| Compound | Space group | Method | Result |
|---|---|---|---|
| LaSn2 | Cmmm | r²SCAN | unit cell volume 356.4 Å³; number of formula units Z 4 |
| PbGe3 | P3m1, no. 156 | PET-MAD-S 1.6 (machine-learned potential) | volume of the unit cell (Z = 2) 220.9 Å³ |
| Ta4C2N | P63/mmc | r²SCAN | cell volume V (14 atoms) 170.2 Å³ |
| C15H26O3S | P1, no. 1 | r²SCAN+rVV10 | unit-cell volume 355.9 Å³; number of formula units Z 1 |
| CaCePd2As2 | P-3m1 | r²SCAN | unit-cell volume (Z = 1) 125.4 Å³; volume per atom 20.90 Å³ |
| Pb2Sn2ZnTe5 | P3m1, no. 156 | r²SCAN | cell volume V (10 atoms) 334.7 Å³; volume per atom 33.47 Å³ |
| CaLaPd2P2 | P-3m1 | r²SCAN | volume of the conventional unit cell (6 atoms) 122.7 Å³ |
| sulphur | C2/c, no. 15 | r²SCAN+D3(BJ) | unit cell volume 1012 Å³; number of atoms in the cell 40 |